Simulation summary

formula & symmetry & theory & remark & net moment [μB/formula unit] \\
\hline
BaTeF₆ & P1̄ & r²SCAN+rVV10 & - & 0.00 \\
Zr₂Sc₃P₄ & R3̄m & DFT (r2SCAN) & - & 0.00 \\
Co₃Mn & Pm3̄m & r²SCAN+rVV10 & - & 8.95 \\
Ti₂Si₃Se & Cmcm & r²SCAN+rVV10 & - & 0.00 \\
WMn₃N₄ & Pmn2₁ & DFT (r2SCAN) & - & 0.00 \\
MnFeAu4Zn2 & P4/mmm & DFT (PBEsol) & another spin order may be lower & 6.74 \\
LaScB₂O₆ & R3̄ & hybrid DFT (HSE06) & - & 0.00 \\
ScBiO₄ & P2/c & DFT (r2SCAN) & - & 0.00 \\
VFePtPd & I-4m2 & mBEEF & doubtful & 1.16 \\
Ir₃GaLa₄O₁₂ & P1̄ & DFT (r2SCAN) & - & 0.00 \\
Al₃Co₄Fe & Im3̄m & DFT (PBE) & - & 5.00 \\
Cd₂Na₂OTe₂ & C2/m & DFT (r2SCAN) & - & 0.00 \\